First-principles data

compound, space group, method, remark, result
Fe3PdN, Pm-3m, r2SCAN meta-GGA, -, total spin moment 8.77 μB per formula unit
NaNi2Si2, I4/mmm, r2SCAN meta-GGA, -, net magnetic moment 0.00 μB/formula unit
LiNiOF, "Pmc21, no. 26", r2SCAN+U, -, total spin moment 0.00 μB/formula unit
Rh2NiCu4, "I4/mmm, no. 139", PBEsol+SOC, another spin order may be lower, total magnetic moment 0.81 μB/formula unit